crystal	space group	system	theory	result
monoclinic YScO2Te	P2_1/m, No. 11	600 K	DFT-r2SCAN	lattice thermal conductivity (a) 2.2 W/(m K); lattice thermal conductivity (b) 4.3 W/(m K); lattice thermal conductivity (c) 3.1 W/(m K)
rhombohedral magnesium iron tantalum oxide Mg2FeTaO6	R3, No. 146	600 K	r2SCAN+U	lattice thermal conductivity (a) 3.8 W/(m K); lattice thermal conductivity (b) 3.8 W/(m K); lattice thermal conductivity (c) 3.8 W/(m K)
Mg2CoF6	R3	at 300 K	r2SCAN+U	lattice thermal conductivity (a) 6.3 W/(m K); lattice thermal conductivity (b) 6.3 W/(m K); lattice thermal conductivity (c) 5.8 W/(m K)
monoclinic LaAu2(SO4)4	C2/m, No. 12	300 K	DFT-r2SCAN	lattice thermal conductivity 2.0 W/(m K); isotopically pure lattice thermal conductivity 2.0 W/(m K); lattice thermal conductivity in 100 nm grains 1.6 W/(m K); lattice thermal diffusivity 1.1 mm²/s; isochoric heat capacity 1.82 MJ/(m³ K); heat capacity weighted anharmonic linewidth percent of frequency 2.4